Computed values

With PBEsol+DMFT, we obtain for FeTi2Si2 in C2/m (-3% biaxial strain in the (001) plane) an electronic heat capacity coefficient γ of 6.895 mJ/(mol K²).
With PBEsol+DMFT, we obtain for Mo$_4$SiC$_2$P in P$\bar{6}$m2 an electronic heat capacity coefficient γ of 13.576 mJ/(mol K²).
With PBEsol+DMFT, we obtain for RhCd$_2$Zn$_3$ in P4/mmm an electronic heat capacity coefficient γ of 4.518 mJ/(mol K²).
With PBEsol+DMFT, we obtain for orthorhombic Ti3CrCN in Amm2, #38 (in the Ti3MoCN lattice) an electronic heat capacity coefficient γ of 17.496 mJ/(mol K²).
Calculations on IrPd$_3$ in Pm$\bar{3}$m (at the lattice parameters of IrRh$_3$) with PBEsol+DMFT yield an electronic heat capacity coefficient γ of 10.848 mJ/(mol K²).
With PBEsol+DMFT, we obtain for MoAu$_4$ in C2/m (at the lattice parameters of CrAu$_4$) an electronic heat capacity coefficient γ of 33.695 mJ/(mol K²).
With PBEsol+DMFT, we obtain for Co$_2$In in P6$_3$/mmc an electronic heat capacity coefficient γ of 162.15 mJ/(mol K²).
Calculations on ZrV5Ga2N2 in Amm2 with PBEsol+DMFT yield an electronic heat capacity coefficient γ of 24.58 mJ/(mol K²).
Calculations on Zr$_3$NbPd$_8$ in C2/m with PBEsol+DMFT yield an electronic heat capacity coefficient γ of 15.70 mJ/(mol K²).
Calculations on Co$_2$ZnSn in Fm$\bar{3}$m (ε$_{biax}$ = +2.4% in the (110) plane) with PBEsol+DMFT yield an electronic heat capacity coefficient γ of 14.252 mJ/(mol K²).
With PBEsol+DMFT, we obtain for Co$_2$Cu$_2$Ni$_3$ in R3m an electronic heat capacity coefficient γ of 94.15 mJ/(mol K²).
With PBEsol+DMFT, we obtain for Ni$_7$Cu$_2$ in P$\bar{3}$1m an electronic heat capacity coefficient γ of 127.44 mJ/(mol K²).
Calculations on Heusler NbCo$_2$Al in Fm$\bar{3}$m ([001] axis strained uniaxially by -0.5%) with PBEsol+DMFT yield an electronic heat capacity coefficient γ of 25.840 mJ/(mol K²).
With PBEsol+DMFT, we obtain for a VMoFe$_2$(110) slab in P4/mmm (7.7-Å-thick slab) an electronic heat capacity coefficient γ of 14.540 mJ/(mol K²).
With PBEsol+DMFT, we obtain for WMnFeAl in F$\bar{4}$3m an electronic heat capacity coefficient γ of 1.480 mJ/(mol K²).
With PBEsol+DMFT, we obtain for Be$_5$Ti in P6/mmm an electronic heat capacity coefficient γ of 6.288 mJ/(mol K²).
Calculations on FeIr$_2$Al$_4$ in P4$_2$/mmc with PBEsol+DMFT yield an electronic heat capacity coefficient γ of 6.531 mJ/(mol K²).
With PBEsol+DMFT, we obtain for Li$_2$MoTe$_4$ in I$\bar{4}$2m (under 4 GPa) an electronic heat capacity coefficient γ of 0.616 mJ/(mol K²).
With PBEsol+DMFT, we obtain for FeNiPd$_2$P$_2$ in P$\bar{4}$m2 an electronic heat capacity coefficient γ of 2.874 mJ/(mol K²).
Calculations on A15 triniobium aluminide (Nb3Al) in Pm$\bar{3}$n with PBEsol+DMFT yield an electronic heat capacity coefficient γ of 20.844 mJ/(mol K²). Experimentally, it has a Sommerfeld coefficient of 30 mJ/(mol K²) (A15, unirradiated, derived from upper critical field slope, Hc2 slope and resistivity).
With PBEsol+DMFT, we obtain for TiV$_2$S$_4$Se$_2$ in P$\bar{3}$m1 (at the lattice parameters of TiSn$_2$S$_4$Se$_2$) an electronic heat capacity coefficient γ of 131.76 mJ/(mol K²).
Calculations on ordered Ta$_{0.25}$Nb$_{0.75}$FeCoGa in P$\bar{4}$3m with PBEsol+DMFT yield an electronic heat capacity coefficient γ of 24.588 mJ/(mol K²).
With PBEsol+DMFT, we obtain for HfRu$_2$B$_2$ in I4/mmm (under 12 GPa) an electronic heat capacity coefficient γ of 6.410 mJ/(mol K²).
With PBEsol+DMFT, we obtain for YNiAu4 in F-43m (on the lattice of YPdAu4) an electronic heat capacity coefficient γ of 21.228 mJ/(mol K²).
Calculations on Zr$_8$Rh in I4/mmm with PBEsol+DMFT yield an electronic heat capacity coefficient γ of 32.004 mJ/(mol K²).
With PBEsol+DMFT, we obtain for Rh$_5$Fe in P4/mmm (under 5 GPa) (remark: not the ground state) an electronic heat capacity coefficient γ of 42.402 mJ/(mol K²).
With PBEsol+DMFT, we obtain for ZrTiC in Pmmn an electronic heat capacity coefficient γ of 6.351 mJ/(mol K²).
With PBEsol+DMFT, we obtain for Co$_2$Pt$_2$Ni$_3$ in P$\bar{1}$ an electronic heat capacity coefficient γ of 106.47 mJ/(mol K²).
With PBEsol+DMFT, we obtain for MoSi2-type Zr$_2$Pd (+4.5% shear, axes [110] and [001]) an electronic heat capacity coefficient γ of 5.451 mJ/(mol K²).
Calculations on Ta$_2$WNbC$_4$ in Cmmm with PBEsol+DMFT yield an electronic heat capacity coefficient γ of 6.944 mJ/(mol K²).
Calculations on Hf$_2$VW$_3$ in P4/mmm (at the lattice parameters of Ta$_2$VW$_3$) with PBEsol+DMFT yield an electronic heat capacity coefficient γ of 18.378 mJ/(mol K²).
With PBEsol+DMFT, we obtain for Co$_3$Cu$_3$Sn$_2$ in Pmmm ([010] axis strained uniaxially by -1%) an electronic heat capacity coefficient γ of 38.896 mJ/(mol K²).